Computed values

atokite (Pd$_{3}$Sn), +3% biaxial strain in the (111) plane; r²SCAN; ΔE vs. the undeformed cell: 22.20 meV per atom; ⟨σ$_{∥}$⟩ (tension positive): 6.766 GPa
Mg2AlB6 (Pbam); r²SCAN; number of electrons in occupied 3p states per Al atom: 1.7; DOS-weighted average of E − E$_{F}$ over occupied Al 3p states: -6.86 eV; number of electrons in occupied 2p states per B atom: 2.8; DOS-weighted average of E − E$_{F}$ over occupied B 2p states: -4.24 eV
rhombohedral Na$_{3}$CoSc$_{3}$O$_{8}$ (R$\bar{3}$m); r2SCAN+U; hole effective mass in the ab plane: 2.4 m_e
Sr5Pb3 (I4/mcm); r²SCAN; Sr 4d projected DOS at the Fermi level (states/eV per Sr atom): 0.16; Pb 6s projected DOS at the Fermi level (states/eV per Pb atom): 0.002; Pb 6p projected DOS at the Fermi level (states/eV per Pb atom): 0.33